With HISS, we obtain for Ba<sub>2</sub>SrCaSe<sub>4</sub> (#10) a calculated smallest direct gap of 3.152 eV.
With DFT (LDA), we obtain for half-Heusler LiZnAs (F-43m) a calculated smallest direct gap of 0.550 eV. Measurements on it find a band gap of 1.51 eV.
Calculations on PtGeSe (#29) with DFT-PBEsol yield a calculated smallest direct gap of 1.005 eV.
With HSE12s, we obtain for Sc<sub>3</sub>AlN<sub>4</sub> (#139) (at 5 GPa) a calculated smallest direct gap of 1.538 eV.
With evGW@r2SCAN, we obtain for Cu<sub>2</sub>CdGeSe<sub>3</sub>Te (#8) a calculated smallest direct gap of 0.291 eV.
With DFT-PBEsol, we obtain for MgCaS2 (R-3m) a calculated smallest direct gap of 3.608 eV.
With revPBE0, we obtain for Ca<sub>3</sub>AsClBr<sub>2</sub> (#123) a calculated smallest direct gap of 3.346 eV.
With DFT (LDA), we obtain for GaAlN<sub>2</sub> (#156) (at 9 GPa) a calculated smallest direct gap of 3.347 eV.